Calculations on monoclinic Al4SbPAs2 (space group Pm, #6) with PET-OMAD-S (machine-learned potential) yield a unit-cell volume of 189.1 Å³ and a number of formula units Z of 1.
Calculations on orthorhombic HfTi2VSi4 (space group Pmmm, #47) with PBE yield a unit-cell volume (8 atoms) of 120.2 Å³ and a volume per atom of 15.02 Å³.
Calculations on Hf2GeTe2 (space group R-3m) with r2SCAN+rVV10 yield a unit-cell volume (hexagonal axes) of 384.6 Å³ and a number of atoms in the cell of 15.
Calculations on Cd4HgSeTe4 (space group Imm2) with PBEsol yield a unit-cell volume of 659.8 Å³ and a number of formula units Z of 2.
With r2SCAN, we obtain for SmNiGe3 (space group Cmmm) a unit-cell volume of 365.8 Å³ and a number of formula units Z of 4.
Calculations on triclinic C16H11ClO (space group P1, #1) with HSE06+D3 yield a unit-cell volume of 298.5 Å³ and a number of atoms in the cell of 29.
Calculations on tetragonal PbHg4Se2Te3 (space group I-4m2, #119) with MS0 yield a unit-cell volume (20 atoms) of 687.9 Å³ and a volume per atom of 34.40 Å³.
Calculations on tetragonal MgZnTe2 (space group P-4m2, #115) with PBEsol yield a unit-cell volume (4 atoms) of 122.3 Å³.
With PBEsol, we obtain for monoclinic AgCdAsS3 (space group Cc, #9) a unit-cell volume (24 atoms) of 513.3 Å³.
Calculations on trigonal Hf4NbTa5Si6 (space group P3, #143) with PET-OMAD-S (machine-learned potential) yield a unit-cell volume of 266.0 Å³ and a number of formula units Z of 1.
Calculations on tetragonal UNI (space group P4/nmm, #129) with r2SCAN+rVV10 yield a unit-cell volume of 143.9 Å³, a number of atoms in the cell of 6 and a volume per atom of 23.98 Å³.
Calculations on orthorhombic HfPt2 (space group Cmcm, #63) with r2SCAN yield a unit-cell volume of 205.1 Å³ and a number of formula units Z of 4.
Calculations on orthorhombic TaW (space group Cmmm, #65) with PBE yield a unit-cell volume (Z = 2) of 68.09 Å³.
With PET-OMAD-S (machine-learned potential), we obtain for tetragonal HgCd3Te4 (space group I-42m, #121) a unit-cell volume of 549.6 Å³ and a number of formula units Z of 2.
Calculations on orthorhombic Pd2Ge (space group Pnma, #62) with LDA yield a unit-cell volume (Z = 4) of 175.2 Å³.
Calculations on tetragonal YCoSi (space group P4/nmm, #129) with PET-OMat-S (machine-learned potential) yield a unit-cell volume (6 atoms) of 104.4 Å³.
With AM05, we obtain for tetragonal NbP (niobium monophosphide) (space group I41md, #109) a unit-cell volume (8 atoms) of 123.8 Å³.
Calculations on Hf6MoCu (space group Pmmm) with PBEsol yield a unit-cell volume (Z = 1) of 153.8 Å³.
With r2SCAN+rVV10, we obtain for Pt2AsSe (space group P-6m2) a unit-cell volume of 72.24 Å³ and a number of atoms in the cell of 4.
With PBEsol, we obtain for monoclinic VFe5S8 (space group Pm, #6) a unit-cell volume of 206.4 Å³ and a number of formula units Z of 1.
With HSE06, we obtain for BaSrIr2Rh4In8 (space group P2/m) a unit-cell volume of 353.7 Å³ and a number of formula units Z of 1.
Calculations on triclinic Ta(TeO3)2Cl (space group P-1, #2) with r2SCAN+rVV10 yield a unit-cell volume (Z = 2) of 328.2 Å³ and a volume per atom of 16.41 Å³.
With PBEsol, we obtain for 6R-calcium disilicide (space group R-3m, #166) a unit-cell volume (hexagonal axes) of 383.8 Å³ and a number of formula units Z of 6.
Calculations on Nb2Ni7 (space group C2/m) with PBEsol yield a unit-cell volume (Z = 2) of 211.1 Å³.